Simulation summary

When Sc2VZnN in P4/mmm is calculated with PBEsol+SOC, the density of states within about 0.2 eV of the Fermi level is 0.541 states/eV per atom, the largest spin moment on one atom is 1.155 μB and the largest orbital moment on one atom, in size is 0.020 μB. We ran LDA on NaAgGa2S4 in I-42m (remark: doubtful) and found that its hole mass (harmonic mean over directions) is 1.026 m_e. When C24H34N2O2Si2 in P-1 is calculated with r2SCAN+rVV10, the elastic constant (C11) is 16.4 GPa, the elastic constant (C12) is 8.3 GPa, the elastic constant (C13) is 8.8 GPa, the elastic constant (C22) is 20.3 GPa, the elastic constant (C23) is 9.1 GPa and the elastic constant (C33) is 15.5 GPa. We ran r2SCAN on Mn3Pd12Te in P4/mmm and found that its nearest neighbours (Mn–Pd) is 2.74 Å, its nearest neighbours (Pd–Pd) is 2.75 Å and its nearest neighbours (Pd–Te) is 2.78 Å.